DFT (r2SCAN) run on intermetallic Ni3InGa2 in P6/mmm finished: room-temperature resistivity = 9 uOhm cm
DFT-PBEsol run on Ti2NbC2N in I4mm finished: room-temperature resistivity = 20 uOhm cm